Computed values

We ran DFT (r2SCAN) on Sc2FeRu4RhB2 (P4/mbm, #127) and found that its magnetic moment per formula unit is 0.00 μB. We ran DFT (r2SCAN) on La2HgO4 (Pnma) and found that its net moment per formula unit is 0.00 μB. When Y2Mn2CoRuGe4 (C222, #21) is calculated with r2SCAN+rVV10 (remark: another spin order may be lower), the total magnetic moment per formula unit is 7.04 μB. We ran hybrid DFT (HSE06) on Lu3ScO6 (R-3, #148) and found that its net magnetic moment is 0.00 μB/formula unit. When CoCd2 (Fddd, #70) is calculated with DFT (PBEsol) (remark: another spin order may be lower), the total spin moment per formula unit is 1.07 μB. We ran DFT (r2SCAN) on ThUTc4 (F-43m, #216) and found that its total magnetic moment per formula unit is 0.32 μB. When LaMgSiB3 (P4/mmm, #123) is calculated with DFT (r2SCAN), the net magnetic moment per formula unit is 0.00 μB. When Ir2Si (Fm-3m) is calculated with DFT (r2SCAN), the magnetic moment is 0.00 μB/formula unit. When CsCa2Au2 (I4/mmm) is calculated with DFT (PBE), the total spin moment per formula unit is 0.00 μB. When LiBe2(BO3)F2 (Ccc2) is calculated with DFT (r2SCAN), the total magnetic moment is 0.00 μB/formula unit. When Fe2PtPd (P4/mmm, #123) is calculated with DFT (PBE), the net moment per formula unit is 6.68 μB. When IrMn3Ag2 (Pm, #6) is calculated with DFT (PBEsol) (remark: another spin order may be lower), the magnetic moment is 3.37 μB/formula unit.